First-principles data

With r²SCAN, we obtain for AlAsTe in Pca2₁ (temperature: 300 K) a κph ∥ a of 5.7 W m⁻¹ K⁻¹, a κ_lat (b axis) of 4.5 W m⁻¹ K⁻¹ and a κL along c of 5.9 W m⁻¹ K⁻¹. Calculations on Ca3GaAs3 in Pnma (at 600 K) with r²SCAN yield a κph of 1.1 W m⁻¹ K⁻¹, a κ_lat without phonon-isotope scattering of 1.1 W m⁻¹ K⁻¹, a lattice thermal conductivity κL for 100 nm grains of 0.98 W m⁻¹ K⁻¹, a phonon thermal diffusivity of 0.65 mm²/s, a volumetric specific heat at constant volume of 1.67 MJ/(m³ K) and a heat-capacity-weighted phonon–phonon linewidth in per cent of frequency of 3.4.